Computed values

crystal  symmetry  system  functional  electronic specific-heat coefficient γ [mJ/(mol K²)]  expt.
RhCo2Ni  Pmm2  +0.75% biaxial strain in the (001) plane  PBEsol+DMFT  60.72  -
ZnPt₃V₂  No. 123  +1.5% uniaxial strain along [001]  PBEsol+DMFT  11.646  -
NiPtSe₄  No. 10  on the lattice of PtNiS4  PBEsol+DMFT  7.452  -
In₆TiHfSc₄  No. 139  -  PBEsol+DMFT  34.56  -
TaNi2Si2  I4/mmm  -  PBEsol+DMFT  4.835  -
HfNbCN  I41md  -  PBEsol+DMFT  2.936  -
(100)-oriented Cr₈N surface  No. 136  4.1 Å film  PBEsol+DMFT  34.065  -
(100)-oriented CoSi surface  No. 62  5.3 Å film  PBEsol+DMFT  28.40  -
(001)-oriented FeAs₄ surface  No. 12  9.3 Å film  PBEsol+DMFT  8.090  -
TiWSr₂O₆  No. 12  -  PBEsol+DMFT  8.68  -
Hf3NiO  Cmcm  on the lattice of Hf3NiN  PBEsol+DMFT  9.415  -
CoNiO₂  No. 166  -  PBEsol+DMFT  11.396  -
(110)-oriented AlNi₂Mg surface  No. 225  4.1 Å film  PBEsol+DMFT  7.536  -
Co₂Nb  No. 71  -  PBEsol+DMFT  22.815  Co2Nb (MgCu2 type, Fd-3m): Sommerfeld coefficient = 18.9 mJ/(mol K²)
MnIr  No. 123  +1.2% shear strain between [110] and [001]  PBEsol+DMFT  22.50  -
PdIrLa  No. 74  +1.5% biaxial strain in the (001) plane  PBEsol+DMFT  4.113  -